DFT results

Sc4RuGa3 (space group P4/mmm)
functional: r2SCAN
plasma frequency: 3.34 eV
rms Fermi velocity: 4.82 ×10⁵ m/s
resistivity times mean free path: 24.1 ×10⁻¹⁶ Ω m²
lowest plasma frequency: 3.15 eV
highest plasma frequency: 3.43 eV
resistivity times mean free path along best axis: 22.6 ×10⁻¹⁶ Ω m²